{"compound": "LaFeGe2O7", "space_group": "P2_1/c", "method": "r2SCAN+U", "elastic constant (C46) [GPa]": -3.4}
{"compound": "MnNiSi2", "space_group": "P2_1", "method": "r²SCAN", "elastic constant (C46) [GPa]": -6.6}
{"compound": "Ba3Pd8Pt", "space_group": "R-3m", "method": "r²SCAN", "elastic constant (C11) [GPa]": 134, "elastic constant (C12) [GPa]": 81.7, "elastic constant (C13) [GPa]": 75.8, "elastic constant (C33) [GPa]": 152, "elastic constant (C44) [GPa]": 34.6, "elastic constant (C14) [GPa]": 7.7}
{"compound": "CoRh2Te4", "space_group": "C2/m", "method": "r²SCAN", "elastic constant (C46) [GPa]": 4.6}
{"compound": "ScGaS3", "space_group": "Pnma", "method": "r²SCAN", "elastic constant (C11) [GPa]": 45.6, "elastic constant (C12) [GPa]": 17.3, "elastic constant (C13) [GPa]": 32.6, "elastic constant (C22) [GPa]": 114, "elastic constant (C23) [GPa]": 14.2, "elastic constant (C33) [GPa]": 57.8}
{"compound": "Ti2Bi3Sb", "space_group": "Fmm2", "method": "r²SCAN", "elastic constant (C11) [GPa]": 126, "elastic constant (C12) [GPa]": 45.3, "elastic constant (C13) [GPa]": 45.1, "elastic constant (C22) [GPa]": 151, "elastic constant (C23) [GPa]": 39.6, "elastic constant (C33) [GPa]": 146}
{"compound": "LiPF6", "space_group": "R-3", "method": "r²SCAN", "elastic constant (C15) [GPa]": -2.8}
{"compound": "Zr2FeCo2", "space_group": "Immm", "method": "r²SCAN", "elastic constant (C11) [GPa]": 197, "elastic constant (C12) [GPa]": 123, "elastic constant (C13) [GPa]": 102, "elastic constant (C22) [GPa]": 216, "elastic constant (C23) [GPa]": 105, "elastic constant (C33) [GPa]": 223}
{"compound": "Ba2PbF8", "space_group": "Cm", "method": "r²SCAN", "elastic constant (C11) [GPa]": 97.4, "elastic constant (C12) [GPa]": 48.4, "elastic constant (C13) [GPa]": 44.5, "elastic constant (C22) [GPa]": 38.8, "elastic constant (C23) [GPa]": 39.7, "elastic constant (C33) [GPa]": 125}
{"compound": "ZnIn2Se4", "space_group": "P-42m", "method": "r2SCAN+rVV10 and r2SCAN", "elastic constant (C11) [GPa]": 59.7, "elastic constant (C12) [GPa]": 34.4, "elastic constant (C13) [GPa]": 34.6, "elastic constant (C33) [GPa]": 58.2, "elastic constant (C44) [GPa]": 31.3, "elastic constant (C66) [GPa]": 31.4}
{"compound": "monoclinic Ga2S3", "space_group": "Cc", "method": "r²SCAN", "elastic constant (C44) [GPa]": 27.3, "elastic constant (C55) [GPa]": 26.4, "elastic constant (C66) [GPa]": 23.5, "elastic constant (C15) [GPa]": -4.5, "elastic constant (C25) [GPa]": -0.4, "elastic constant (C35) [GPa]": -6.5}
{"compound": "Cr3NiP4", "space_group": "Pm", "method": "r²SCAN", "elastic constant (C46) [GPa]": -13.9}
{"compound": "CaSi2B2O8", "space_group": "Pnma", "method": "r²SCAN", "elastic constant (C11) [GPa]": 148, "elastic constant (C12) [GPa]": 79.7, "elastic constant (C13) [GPa]": 62.3, "elastic constant (C22) [GPa]": 237, "elastic constant (C23) [GPa]": 60.6, "elastic constant (C33) [GPa]": 230}
{"compound": "NiZn13", "space_group": "C2/m", "method": "r²SCAN", "elastic constant (C46) [GPa]": 3.3}
{"compound": "VGaAl", "space_group": "I4/mmm", "method": "r²SCAN", "elastic constant (C11) [GPa]": 167, "elastic constant (C12) [GPa]": 134, "elastic constant (C13) [GPa]": 51.3, "elastic constant (C33) [GPa]": 322, "elastic constant (C44) [GPa]": 45.1, "elastic constant (C66) [GPa]": 115}
{"compound": "indium(I) fluoride", "space_group": "Pbcm", "method": "r2SCAN+rVV10", "elastic constant (C11) [GPa]": 34.9, "elastic constant (C12) [GPa]": 4.4, "elastic constant (C13) [GPa]": 12.4, "elastic constant (C22) [GPa]": 41.2, "elastic constant (C23) [GPa]": 20.9, "elastic constant (C33) [GPa]": 47.4}